Simulation summary

[HSE06+SOC] AuInSe2 (I-42m), electrons: Seebeck coefficient at 300 K and a carrier concentration of 1e+18 cm⁻³ = -371 μV K⁻¹, Seebeck coefficient at 300 K and a carrier concentration of 1e+19 cm⁻³ = -185 μV K⁻¹, Seebeck coefficient at 300 K and a carrier concentration of 1e+20 cm⁻³ = -68 μV K⁻¹, Seebeck coefficient at 300 K and a carrier concentration of 1e+21 cm⁻³ = -32 μV K⁻¹
[HSE06+SOC] InAlO₂ (R-3m, rhombohedral), mobile holes (h⁺): Seebeck coefficient at 300 K and a carrier concentration of 1e+18 cm⁻³ = 377 μV K⁻¹, Seebeck coefficient at 300 K and a carrier concentration of 1e+19 cm⁻³ = 180 μV K⁻¹, Seebeck coefficient at 300 K and a carrier concentration of 1e+20 cm⁻³ = 32 μV K⁻¹